First-principles data

[r²SCAN with HSE06 band edges] crystalline TaC/a-ZrO₂, with 7 interfacial O atoms per nm² (remark: a learned potential made the glass; doubtful): p-type barrier height = 4.127 eV
[r²SCAN with HSE06 band edges] HfSn on InP(001) (remark: this method failed its lab check): p-type barrier height = 1.06 eV
[r²SCAN with HSE06 band edges] NbZr/a-ZrO₂ (remark: a learned potential made the glass; doubtful): p-type barrier height = 4.143 eV
[r²SCAN+rVV10 with HSE06 band edges] BiCuS₂(001) (Pnma) covered by LaPd₃(100) (Pm3̄m) (remark: this method failed a lab check: a barrier's change between two metals on one substrate): p-type barrier height = 1.18 eV
[r²SCAN with HSE06 band edges] crystalline IrW/a-ZrO₂, with 2 interfacial O atoms per nm² (remark: a learned potential made the glass; doubtful): p-type barrier height = 3.373 eV
[r²SCAN with HSE06 band edges] crystalline WZr/a-Al₂O₃, with 2 interfacial O atoms per nm² (remark: a learned potential made the glass; doubtful): p-type barrier height = 4.567 eV
[r²SCAN with HSE06 band edges] Rh on amorphous HfSiO4 (remark: a learned potential made the glass; doubtful): p-type barrier height = 3.69 eV
[r²SCAN with HSE06 band edges] largely disordered BePt/a-HfO₂, with 7 interfacial O atoms per nm² (remark: a learned potential made the glass; doubtful): p-type barrier height = 2.787 eV
[r²SCAN+rVV10 with HSE06 band edges] monolayer BiOBr on Os(10-10) (remark: this method failed a lab check: a barrier's change between two contacts, against spectra): p-type barrier height = 3.483 eV
[r²SCAN with HSE06 band edges] crystalline Pd/a-Al₂O₃ (remark: a learned potential made the glass; doubtful): p-type barrier height = 3.291 eV
[r²SCAN with hybrid band edges] a-La₀.₉Si₀.₁O₁.₅₅ deposited on GaN (remark: a learned potential made the glass): VBO (GaN − La₀.₉Si₀.₁O₁.₅₅) = 0.214 eV
[r²SCAN with hybrid band edges] a-Sm₀.₉Nb₀.₁O₁.₁₆N₀.₂₉ deposited on GaN (remark: a learned potential made the glass; 4f levels left out): VBO (GaN − Sm₀.₉Nb₀.₁O₁.₁₆N₀.₂₉) = -0.644 eV
[r²SCAN with HSE06 band edges] crystalline Ni₃Ir/a-Al₂O₃, with 4.5 interfacial O atoms per nm² (remark: a learned potential made the glass; doubtful): p-type barrier height = 2.451 eV
[r²SCAN with HSE06 band edges] crystalline Ta₃MoC₄/a-HfO₂ (remark: a learned potential made the glass; doubtful): p-type barrier height = 3.853 eV
[r²SCAN with HSE06 band edges] Ta₃Zn/a-HfO₂ (remark: a learned potential made the glass; doubtful): p-type barrier height = 4.045 eV
[r²SCAN with HSE06 band edges] crystalline TaWN₂/a-Al₂O₃, with 7 interfacial O atoms per nm² (remark: a learned potential made the glass; doubtful): p-type barrier height = 3.031 eV